First-principles data

- CoSn(BO3)2 (space group R-3): r2SCAN+U isochoric heat capacity (50 K) 14 J/(mol K), isochoric heat capacity (100 K) 53 J/(mol K), isochoric heat capacity (200 K) 116 J/(mol K), isochoric heat capacity (298 K) 155 J/(mol K), isochoric heat capacity (600 K) 210 J/(mol K), isochoric heat capacity (1000 K) 233 J/(mol K)
- CuInAl4Se8 (space group C2): r2SCAN vibrational entropy (50 K) 63 J/(mol K), vibrational entropy (100 K) 172 J/(mol K), vibrational entropy (200 K) 346 J/(mol K), vibrational entropy (298 K) 469 J/(mol K), vibrational entropy (600 K) 701 J/(mol K), vibrational entropy (1000 K) 876 J/(mol K)
- Ga4AsP3 (space group P-43m): r2SCAN volume at 300 K 21.00 Å³/atom, density at 300 K 4.42 g/cm³, static bulk modulus 84 GPa, bulk modulus at 0 K 82 GPa, bulk modulus at 300 K 82 GPa, heat capacity at constant pressure at 300 K 177.6 J/(mol K)
- KNaO (space group P4/nmm): r2SCAN isochoric heat capacity (50 K) 16.8 J/(mol K), isochoric heat capacity (100 K) 39.9 J/(mol K), isochoric heat capacity (200 K) 61.5 J/(mol K), isochoric heat capacity (298 K) 68.1 J/(mol K), isochoric heat capacity (600 K) 73.2 J/(mol K), isochoric heat capacity (1000 K) 74.1 J/(mol K)